[DFT (PBEsol)] IrLuSi3 (space group #107): volume of the unit cell (10 atoms) = 164.8 Å³
[DFT (PBEsol)] AlNiLi2O4 (space group #12): cell volume V = 130.3 Å³, number of formula units Z = 2
[DFT (r2SCAN)] Cu5Co (space group #65): unit cell volume = 138.0 Å³, number of atoms in the cell = 12
[DFT (PBE)] wurtzite BeO (space group P63mc): volume of the conventional unit cell = 27.93 Å³, number of atoms in the cell = 4
[MACE-MPA-0 (machine-learned potential)] Pt2NiCuAl4 (space group P4mm): unit cell volume (8 atoms) = 108.0 Å³, volume per atom = 13.50 Å³
[AM05] B3P2Sb (space group #156): unit-cell volume = 82.90 Å³, number of atoms in the cell = 6
[MS2] β1-ZnPd: unit cell volume = 27.47 Å³, number of formula units Z = 1, volume per atom = 13.73 Å³
[r2SCAN+rVV10] H2Si2O3 (space group P321): volume of the unit cell = 100.2 Å³, number of formula units Z = 1
[DFT (r2SCAN)] La2GaSn2 (space group Pmc21): unit cell volume (Z = 2) = 293.0 Å³
[r2SCAN+D3(BJ)] HgSbAs (space group #156): unit cell volume (3 atoms) = 77.22 Å³
[DFT (r2SCAN)] AlZn (space group #194): cell volume (Z = 6) = 181.7 Å³
[EAM (force field)] Cu5Ni (space group #10): unit-cell volume (6 atoms) = 70.09 Å³
[DFT (r2SCAN)] BaW6N9 (space group P-62m): unit cell volume = 207.0 Å³, number of formula units Z = 1
[CHGNet 0.3.0+D3(BJ) (machine-learned potential)] Sn2S3Se (space group P-1): volume of the conventional unit cell = 276.3 Å³, number of atoms in the cell = 12
[r2SCANh] rubidium molybdate (space group #160): conventional cell volume (hexagonal axes) = 508.6 Å³, number of atoms in the cell = 21, volume per atom = 24.22 Å³
[r2SCAN+rVV10] OsOBr2 (space group #71): volume of the conventional unit cell (8 atoms) = 166.1 Å³